First-principles data

Calculations on orthorhombic TaTi2O2N3 (No. 63) with r2SCANh yield a calculated minimum direct energy gap of 2.16 eV, a calculated fundamental gap including spin–orbit effects of 2.09 eV, a theoretical density of 6.20 g/cm3 and an energy above the convex hull of competing phases of -7 meV atom⁻¹.

With HSE06, we obtain for orthorhombic phosphorus sesquisulfide (No. 62) a calculated minimum direct energy gap of 3.07 eV.

With HSE06, we obtain for orthorhombic PuCsSF2 (No. 63) a calculated minimum direct energy gap of 1.04 eV.

With B3LYP, we obtain for orthorhombic VAgCs2S4 (No. 70) a calculated minimum direct energy gap of 2.98 eV.

With HSE06, we obtain for rhombohedral calcium titanium oxide (No. 167) a calculated minimum direct energy gap of 3.92 eV, a theoretical density of 4.06 g/cm3 and an energy above the convex hull of competing phases of 12 meV atom⁻¹. As measured, CaTiO3 (Pnma) has a density of 4.1 g/cm³ (293 K). As measured, CaTiO3 (orthorhombic perovskite, Pnma) has a smallest direct gap of 3.5 eV (Gamma-Gamma, approximate).

With HSE06, we obtain for monoclinic C15H12N2O2 (No. 4) a calculated minimum direct energy gap of 3.66 eV and a calculated fundamental gap including spin–orbit effects of 3.53 eV.

Calculations on rhombohedral ordered Hf0.25Zr0.75S2 (No. 166) with HSE06 yield a calculated minimum direct energy gap of 1.66 eV, a calculated fundamental gap including spin–orbit effects of 1.60 eV and a calculated Eg^dir (with SOC) of 1.62 eV.

With HSE06, we obtain for tetragonal Bi4KF13 (No. 82) a calculated minimum direct energy gap of 6.81 eV, a calculated fundamental gap including spin–orbit effects of 5.81 eV and a calculated Eg^dir (with SOC) of 6.01 eV.

Calculations on monoclinic HgBa2TeO6 (No. 12) with HSE06 yield a calculated minimum direct energy gap of 2.49 eV and a calculated fundamental gap including spin–orbit effects of 2.04 eV.

With HSE06, we obtain for monoclinic TaAgSrS4 (No. 11) a calculated minimum direct energy gap of 3.15 eV, a calculated fundamental gap including spin–orbit effects of 2.86 eV and a calculated Eg^dir (with SOC) of 3.13 eV.

With HSE06, we obtain for Ra2InO3Br (P4/nmm) a calculated minimum direct energy gap of 3.31 eV, a calculated fundamental gap including spin–orbit effects of 2.85 eV and a calculated Eg^dir (with SOC) of 3.13 eV.

With HSE06, we obtain for orthorhombic ScNiCsF6 (No. 74) a calculated minimum direct energy gap of 6.20 eV.

With r2SCAN+U, we obtain for ZnCoFe4O8 (F-43m) a calculated minimum direct energy gap of 1.93 eV.

With r2SCAN+U, we obtain for monoclinic MoLiO2 (No. 12) a calculated minimum direct energy gap of 3.54 eV.

With HSE06, we obtain for Fr3AmF8 (I4/mmm) a calculated minimum direct energy gap of 2.35 eV.

Calculations on monoclinic CuSrSbS3 (No. 11) with HSE06 yield a calculated minimum direct energy gap of 1.78 eV, a calculated fundamental gap including spin–orbit effects of 1.66 eV and a calculated Eg^dir (with SOC) of 1.69 eV.

With r2SCAN+rVV10, we obtain for Cs2NaZrBr6 (Fm-3m) a calculated minimum direct energy gap of 0.49 eV.

With r²SCAN, we obtain for ScAm2NbO6 (P21/c) a calculated minimum direct energy gap of 0.36 eV and a calculated fundamental gap including spin–orbit effects of 0.00 eV.

With r²SCAN, we obtain for monoclinic ZrYF7 (No. 4) a calculated minimum direct energy gap of 6.89 eV.

Calculations on monoclinic Os3IrK2O12 (No. 5) with HSE06 yield a calculated minimum direct energy gap of 0.18 eV.

Calculations on tetragonal scheelite BiVO4 (I41/a) (on the r2SCAN structure) with LC-ωPBE yield a calculated minimum direct energy gap of 8.28 eV.

With HSE06, we obtain for monoclinic Sn3InZnCs3 (No. 11) a calculated minimum direct energy gap of 0.85 eV and a calculated fundamental gap including spin–orbit effects of 0.70 eV.

Calculations on tetragonal MoHfMgO6 (No. 102) with HSE06 yield a calculated minimum direct energy gap of 3.08 eV, a calculated fundamental gap including spin–orbit effects of 3.08 eV and a calculated Eg^dir (with SOC) of 3.08 eV.

Calculations on Sr(OH)Cl·2H2O (P4/nmm) with HSE06 yield a calculated minimum direct energy gap of 6.84 eV and a calculated fundamental gap including spin–orbit effects of 6.83 eV.